CaHf2N3 in Immm by r2SCAN → occupation n_5d per Hf atom 2.3, mean energy of the filled hafnium 5d states measured from the Fermi level -4.56 eV, occupation n_2p per N atom 4.2, mean energy of the filled nitrogen 2p states measured from the Fermi level -4.58 eV
ordered Hf₀.₅Ti₀.₅P in P3̄m1, trigonal by r2SCAN → occupation n_5d per Hf atom 3.1, occupation n_3d per Ti atom 3.0, mean energy of the filled titanium 3d states measured from the Fermi level -2.70 eV, occupation n_3p per P atom 3.8, mean energy of the filled phosphorus 3p states measured from the Fermi level -4.03 eV
Sr₈PdGa₂ in C2/m, monoclinic by r²SCAN+rVV10 → occupation n_4d per Pd atom 9.8, mean energy of the filled palladium 4d states measured from the Fermi level -3.07 eV, occupation n_4s per Ga atom 1.7, mean energy of the filled gallium 4s states measured from the Fermi level -5.72 eV, occupation n_4p per Ga atom 3.3, mean energy of the filled gallium 4p states measured from the Fermi level -0.97 eV
ZrTi₂Fe₃ in P4/mmm, tetragonal by r2SCAN → occupation n_4d per Zr atom 3.2, mean energy of the filled zirconium 4d states measured from the Fermi level -2.19 eV, occupation n_3d per Ti atom 2.9, mean energy of the filled titanium 3d states measured from the Fermi level -1.82 eV, occupation n_3d per Fe atom 6.9, mean energy of the filled iron 3d states measured from the Fermi level -2.01 eV
V₅WCr₄ in P4/mmm, tetragonal by r2SCAN → occupation n_3d per V atom 3.9, mean energy of the filled vanadium 3d states measured from the Fermi level -1.56 eV, occupation n_5d per W atom 5.1, mean energy of the filled tungsten 5d states measured from the Fermi level -2.30 eV, occupation n_3d per Cr atom 5.2, mean energy of the filled chromium 3d states measured from the Fermi level -1.59 eV
C₉H₁₇B₁₀NO in P1̄, triclinic by r²SCAN+rVV10 → occupation n_2p per C atom 2.7, centroid of the occupied C 2p PDOS (E_VBM = 0) -4.94 eV, occupation n_1s per H atom 0.8, centroid of the occupied H 1s PDOS (E_VBM = 0) -4.45 eV, occupation n_2p per B atom 2.2, centroid of the occupied B 2p PDOS (E_VBM = 0) -3.92 eV
Ti₈InBi₂ in C2/m, monoclinic by r2SCAN → occupation n_3d per Ti atom 3.0, mean energy of the filled titanium 3d states measured from the Fermi level -1.25 eV, occupation n_5s per In atom 1.2, mean energy of the filled indium 5s states measured from the Fermi level -6.24 eV, occupation n_5p per In atom 2.7, mean energy of the filled indium 5p states measured from the Fermi level -2.44 eV
La3Rh2 in P-3m1 by r2SCAN → occupation n_5d per La atom 2.1, mean energy of the filled lanthanum 5d states measured from the Fermi level -1.99 eV, occupation n_4f per La atom 0.2, mean energy of the filled lanthanum 4f states measured from the Fermi level -2.15 eV, occupation n_4d per Rh atom 8.4, mean energy of the filled rhodium 4d states measured from the Fermi level -2.57 eV
Pd₃Zn in Pmmn, orthorhombic by r2SCAN → occupation n_4d per Pd atom 9.5, mean energy of the filled palladium 4d states measured from the Fermi level -2.56 eV, occupation n_3d per Zn atom 10, mean energy of the filled zinc 3d states measured from the Fermi level -7.00 eV
Ag2MnPuO6 in P-1 by r²SCAN+U → occupation n_4d per Ag atom 9.8, centroid of the occupied Ag 4d PDOS (E_VBM = 0) -1.85 eV, occupation n_3d per Mn atom 4.9, centroid of the occupied Mn 3d PDOS (E_VBM = 0) -3.80 eV, occupation n_6d per Pu atom 1.7, centroid of the occupied Pu 6d PDOS (E_VBM = 0) -4.51 eV
SrCrCuAs₂ in I4̄m2, tetragonal by r2SCAN → occupation n_4p per As atom 4.3, mean energy of the filled arsenic 4p states measured from the Fermi level -3.25 eV
Mn₂Si₂O₇ in Cmcm, orthorhombic by r²SCAN+U → occupation n_3d per Mn atom 4.9, centroid of the occupied Mn 3d PDOS (E_VBM = 0) -3.58 eV, occupation n_3p per Si atom 0.9, centroid of the occupied Si 3p PDOS (E_VBM = 0) -4.94 eV, occupation n_2p per O atom 5.1, centroid of the occupied O 2p PDOS (E_VBM = 0) -3.45 eV
La₂FeCo₂ in Immm, orthorhombic by r2SCAN → occupation n_3d per Co atom 7.9, mean energy of the filled cobalt 3d states measured from the Fermi level -1.82 eV
EuCoSiN in P4/nmm, tetragonal by r2SCAN → occupation n_3p per Si atom 2.4, mean energy of the filled silicon 3p states measured from the Fermi level -3.86 eV, occupation n_2p per N atom 4.1, mean energy of the filled nitrogen 2p states measured from the Fermi level -3.38 eV
BaZrGe₂O₇ in C2, monoclinic by r2SCAN → occupation n_5p per Ba atom 5.9, centroid of the occupied Ba 5p PDOS (E_VBM = 0) -9.75 eV, occupation n_4d per Zr atom 1.7, centroid of the occupied Zr 4d PDOS (E_VBM = 0) -2.88 eV, occupation n_4s per Ge atom 0.5, centroid of the occupied Ge 4s PDOS (E_VBM = 0) -6.88 eV
Ta3FeRu2 in P4/mmm by r2SCAN → occupation n_5d per Ta atom 3.9, mean energy of the filled tantalum 5d states measured from the Fermi level -3.35 eV, occupation n_3d per Fe atom 6.8, mean energy of the filled iron 3d states measured from the Fermi level -2.42 eV, occupation n_4d per Ru atom 7.3, mean energy of the filled ruthenium 4d states measured from the Fermi level -3.71 eV
FePaAsO₅ in C2/c, monoclinic by r²SCAN+U → occupation n_3d per Fe atom 6.1, centroid of the occupied Fe 3d PDOS (E_VBM = 0) -3.39 eV, occupation n_6d per Pa atom 1.6, centroid of the occupied Pa 6d PDOS (E_VBM = 0) -4.49 eV, occupation n_5f per Pa atom 1.5, centroid of the occupied Pa 5f PDOS (E_VBM = 0) -3.01 eV
LiHfNiGa in F-43m by r2SCAN → occupation n_4p per Ga atom 2.9, centroid of the occupied Ga 4p PDOS (E_VBM = 0) -2.28 eV
Rb3Np3ZrS8 in R-3m by r²SCAN+rVV10 → occupation n_3p per S atom 4.7, centroid of the occupied S 3p PDOS (E_VBM = 0) -3.44 eV
La₂Rh₄Ga₃Sn in P4̄m2, tetragonal by r2SCAN → occupation n_4s per Ga atom 1.2, mean energy of the filled gallium 4s states measured from the Fermi level -6.76 eV, occupation n_4p per Ga atom 2.0, mean energy of the filled gallium 4p states measured from the Fermi level -2.82 eV, occupation n_5s per Sn atom 1.3, mean energy of the filled tin 5s states measured from the Fermi level -7.95 eV
CsGd₂CuTeS₃ in Cmcm, orthorhombic by r²SCAN+rVV10 → occupation n_5p per Cs atom 6.0, centroid of the occupied Cs 5p PDOS (E_VBM = 0) -8.05 eV, occupation n_5d per Gd atom 1.9, occupation n_4f per Gd atom 7.1, centroid of the occupied Gd 4f PDOS (E_VBM = 0) -4.85 eV, occupation n_3d per Cu atom 9.7
MgPt₇In₂P₂ in I4/mmm, tetragonal by r2SCAN → occupation n_3p per P atom 3.4, mean energy of the filled phosphorus 3p states measured from the Fermi level -5.04 eV
AcAl(PO₄)₂ in C2/m, monoclinic by r2SCAN → occupation n_3p per P atom 1.1, centroid of the occupied P 3p PDOS (E_VBM = 0) -5.21 eV, occupation n_2p per O atom 5.0, centroid of the occupied O 2p PDOS (E_VBM = 0) -2.86 eV
NpP₂BrO₈ in P1̄, triclinic by r2SCAN → occupation n_6d per Np atom 1.5, centroid of the occupied Np 6d PDOS (E_VBM = 0) -5.17 eV, occupation n_5f per Np atom 3.5, centroid of the occupied Np 5f PDOS (E_VBM = 0) -1.96 eV, occupation n_3p per P atom 1.0, centroid of the occupied P 3p PDOS (E_VBM = 0) -5.96 eV
K₃La₂ThS₆ in C2/m, monoclinic by r²SCAN+rVV10 → occupation n_5f per Th atom 0.5, mean energy of the filled thorium 5f states measured from the Fermi level -3.85 eV, occupation n_3p per S atom 4.8, mean energy of the filled sulfur 3p states measured from the Fermi level -4.20 eV
C6H12O12·2H2O in P-1 by r²SCAN+rVV10 → occupation n_2p per C atom 2.0, centroid of the occupied C 2p PDOS (E_VBM = 0) -6.43 eV, occupation n_1s per H atom 0.4, centroid of the occupied H 1s PDOS (E_VBM = 0) -7.40 eV, occupation n_2p per O atom 4.8, centroid of the occupied O 2p PDOS (E_VBM = 0) -4.16 eV
CaInSn in P21/c by r2SCAN → occupation n_5p per Sn atom 3.3, mean energy of the filled tin 5p states measured from the Fermi level -2.42 eV
YAgMo₂O₈ in I4̄m2, tetragonal by r2SCAN → occupation n_4d per Ag atom 9.9, centroid of the occupied Ag 4d PDOS (E_VBM = 0) -1.23 eV, occupation n_4d per Y atom 1.1, centroid of the occupied Y 4d PDOS (E_VBM = 0) -4.45 eV, occupation n_4d per Mo atom 3.4, centroid of the occupied Mo 4d PDOS (E_VBM = 0) -5.40 eV
Cs4RbK3Cl8 in R-3m by r²SCAN+rVV10 → occupation n_5p per Cs atom 6.0, centroid of the occupied Cs 5p PDOS (E_VBM = 0) -5.90 eV, occupation n_4p per Rb atom 6.0, centroid of the occupied Rb 4p PDOS (E_VBM = 0) -8.07 eV, occupation n_3p per K atom 6.0, centroid of the occupied K 3p PDOS (E_VBM = 0) -10.90 eV
SrEu2Al2Ge4 in C2/m by r2SCAN → occupation n_4s per Ge atom 1.3, mean energy of the filled germanium 4s states measured from the Fermi level -8.67 eV, occupation n_4p per Ge atom 3.1, mean energy of the filled germanium 4p states measured from the Fermi level -2.70 eV
Rb₃CeAc₃O₈ in R3̄m, rhombohedral by r2SCAN → occupation n_4p per Rb atom 5.9, centroid of the occupied Rb 4p PDOS (E_VBM = 0) -10.01 eV, occupation n_5d per Ce atom 1.5, centroid of the occupied Ce 5d PDOS (E_VBM = 0) -1.76 eV, occupation n_4f per Ce atom 0.9, centroid of the occupied Ce 4f PDOS (E_VBM = 0) -0.61 eV
ordered KMgSb₀.₅As₀.₅ in P4mm, tetragonal by r²SCAN+rVV10 → occupation n_4s per As atom 1.8, centroid of the occupied As 4s PDOS (E_VBM = 0) -9.75 eV, occupation n_4p per As atom 4.9, centroid of the occupied As 4p PDOS (E_VBM = 0) -1.57 eV